Computed values

When EuRu4Sb12 (Im-3) is measured, the Debye temperature is 262 K (filled skutterudite, single crystal, calorimetric, with separate Einstein mode). Calculations on skutterudite EuRu$_4$Sb$_{12}$ with HSEsol (remark: perhaps far from converged in the k-mesh) yield a characteristic Debye temperature Θ of 291 K.
In experiments on NiSe2 (Pa-3), the Debye temperature is 297 K (calorimetric). With r2SCAN0, we obtain for pyrite-type NiSe$_2$ in Pa$\bar{3}$ a characteristic Debye temperature Θ of 366 K.